| Compound | Symmetry | System | observed | Method | Remark | Result |
|---|---|---|---|---|---|---|
| NbSbO4 | P-1, triclinic | - | NbSbO4 (stibiocolumbite, Pna21): density = 5.68 g/cm³ (calculated from unit cell, X-ray) | DFT-r2SCAN | - | calculated density 5.54 g/cm3; decomposition energy ΔE_d (compound minus competing phases) 42 meV atom⁻¹; cohesive energy E_c 5.63 eV/atom |
| lanthanum chromium aluminum oxide LaCr2AlO6 | R3, rhombohedral | - | - | DFT-r2SCAN | not the ground state | bulk modulus 197 GPa |
| magnesium orthotitanate | Ima2, orthorhombic | - | - | DFT-r2SCAN | - | volume per atom 10.7 Å³/atom |
| Pd5Au | Cmmm | (131) surface | - | r²SCAN+rVV10 | - | surface energy σ 1.78 J/m2 |
| potassium aluminum arsenide K3AlAs2 | P-1, triclinic | K-site vacancy, 2i site, fractional coordinates 0.22, 0.58, 0.26, growth regime where this defect forms most readily | - | r²SCAN+rVV10 with HSE06 band edges | further charges may be stable | formation energy with the Fermi level at midgap 0.19 eV |
| Ga4SiO8 | C2/m, monoclinic | - | - | DFT-HSE06 | - | theoretical smallest direct gap 4.62 eV; theoretical band gap with SOC 4.60 eV |
| La-Pt-Sn compound LaPt2Sn | P6_3/mmc, hexagonal | - | - | DFT-r2SCAN | - | bare intraband plasma frequency ħω_p 5.29 eV; lowest unscreened intraband plasma energy over electric-field directions 4.36 eV; ħω of the lowest plasmon 12.56 eV; Q_LSP (−ε′/ε″) at 633 nm 0.24; solar absorptivity of the opaque material 43 %; daylight transmittance of a 10 nm film 46 % |
| chromium zirconium arsenide CrZrAs2 | P-3m1, trigonal | - | - | DFT-PBEsol | - | density of states within about 0.4 eV of the Fermi energy 0.500 states/eV per atom; Hill-averaged shear modulus G_H 70.40 GPa; E_Hill 177.0 GPa; single-crystal elastic constant C11 176.8 GPa; single-crystal elastic constant C12 78.80 GPa; single-crystal elastic constant C13 96.09 GPa |
| calcium peroxide | C2/c, monoclinic | - | - | DFT-r2SCAN | - | Fröhlich coupling constant α for electrons 4.03; conduction-band polaron binding energy 250 meV; hole polaron coupling constant (Froehlich alpha) 3.74; hole polaron stabilization energy 228 meV; h⁺ polaron eff. mass 4.1 m_0; mean energy of the longitudinal polar phonons 58 meV |
| Ba-Ca-Mg-Ag compound BaCa2MgAg4 | R-3m, rhombohedral | - | - | DFT-r2SCAN | - | bulk modulus 27 GPa |
| potassium strontium cadmium chloride K3SrCd2Cl9 | P-3m1, trigonal | - | - | r²SCAN+rVV10 shifted to the HSE06 gap | - | real part of the refractive index at 589 nm with the electric field perpendicular to c 1.68; refractive index n in the crystallographic c direction at λ = 589 nm 1.69 |
| yttrium platinum silicide Y2Pt12Si7 | P-3, trigonal | - | - | DFT-r2SCAN | - | volume per atom 15.8 Å³/atom |
| La-Zn-Sn compound La2Zn2Sn | P4/mbm, tetragonal | - | - | DFT-r2SCAN | - | volume per atom 25.7 Å³/atom |
| CdNi2F6 | P42/mnm | - | - | r²SCAN+U | - | average spin moment per Ni atom including induced moments 2 μB |
| Ba-Ru-Pd-Ga compound Ba2RuPdGa6 | R-3m, rhombohedral | - | - | DFT-r2SCAN | - | R(450 nm) 52 %; R(550 nm) 51 %; R(633 nm) 48 %; R(650 nm) 48 % |
| scandium rhodium boride Sc2Rh5B4 | Fmmm, orthorhombic | - | - | DFT-r2SCAN | - | average Sc Bader charge 1.69 e; average Rh Bader charge -0.62 e; average B Bader charge -0.07 e |